First-principles data

## KNbO$_{3}$–CaZrO$_{3}$ heterointerface, coherently strained to (001)-oriented KTaO$_{3}$
a dielectric-dependent hybrid + spin-orbit coupling results
remark: this method failed a lab check: barrier for electrons
band offset CBM(CaZrO$_{3}$) − CBM(KNbO$_{3}$): 2.768 eV

## KSrB$_{5}$O$_{9}$ (space group P2$_{1}$/c)
DFT (r2SCAN) results
splitting of the top two valence bands: 0.00 eV

## Ba$_{2}$HI$_{2}$Cl (space group P$\bar{4}$m2)
hybrid DFT (HSE06) results
theoretical bandgap energy: 3.9 eV

## ScMnCuSi$_{2}$ (space group I$\bar{4}$m2)
DFT (r2SCAN) results
magnetic moment per atom: 0.7 μB per atom

## Y$_{2}$NiSi (space group P2$_{1}$/m)
DFT (r2SCAN) results
avg. Bader charge (Y): 1.58 e
avg. Bader charge (Ni): -1.48 e
avg. Bader charge (Si): -1.68 e

## MnCo3Si4 (space group R3)
DFT (r2SCAN) results
magnetisation μ$_{0M}$: 0.27 T
spin polarization at E$_{F}$: 40 %

## (NH$_{4}$)$_{2}$NaGaF$_{6}$ (space group Fm$\bar{3}$m)
DFT (r2SCAN) results
elastic constant C$_{11}$: 67.9 GPa
elastic constant C$_{12}$: 33.1 GPa
elastic constant C$_{44}$: 18.7 GPa

## kotulskite (PdTe) (space group P6$_{3}$/mmc), -0.75% uniaxial strain along [0001]
DFT (r2SCAN) results
remark: doubtful
Fermi velocity averaged over the Fermi surface: 5.830 10⁵ m/s

## Ca3LuNP2 (space group Immm)
MACE-MPA-0+D3(BJ) (machine-learned potential) results
E$_{f}$: -1.3 eV/atom

## Sr$_{2}$YGaS$_{5}$ (space group Cmc2$_{1}$)
DFT (r2SCAN) results
conduction-band Fröhlich electron–phonon coupling constant: 1.57
E$_{b}$ (electron polaron): 51 meV
electron polaron mass: 0.48 m₀
hole–LO-phonon Fröhlich coupling α$_{h}$: 2.52
polaronic binding energy of a hole: 84 meV
hole effective mass including the polaron correction: 2.0 m₀

## Sc$_{3}$PdAu$_{2}$ (space group P4/mmm)
DFT (r2SCAN) results
reflectivity (450 nm): 23 %
reflectivity (550 nm): 32 %
reflectivity (633 nm): 54 %
reflectivity (650 nm): 57 %

## La$_{6}$IrSe$_{5}$ (space group C2/m)
r²SCAN+rVV10 results
elastic constant C$_{11}$: 110 GPa
elastic constant C$_{12}$: 42.1 GPa
elastic constant C$_{13}$: 49.3 GPa
elastic constant C$_{22}$: 106 GPa
elastic constant C$_{23}$: 48.3 GPa
elastic constant C$_{33}$: 98.2 GPa

## Na$_{2}$MgSi$_{5}$O$_{12}$ pyroxene
DFT (r2SCAN) results
r²SCAN energy gap without spin-orbit interaction: 5.92 eV

## Sr$_{3}$CaO (space group Pm$\bar{3}$m)
hybrid DFT (HSE06) results
DOS within ~0.2 eV of E$_{F}$: 0.363 states/eV per atom

## BaSm$_{2}$PtO$_{5}$ (100) surface (space group P4/mbm), top layer Sm, then 2 O, from the bulk band edges
hybrid DFT (HSE06) results
remark: The ionisation energy lies outside the usual range, so it may be wrong; 4f levels left out
surface electron affinity: -1.9 eV

## ScAgGe (space group P-62m)
HSE06 + spin-orbit coupling results
intrinsic Seebeck coefficient at 300 K: -22 μV/K
intrinsic Seebeck coefficient at 600 K: -9 μV/K
intrinsic Seebeck coefficient at 900 K: 7 μV/K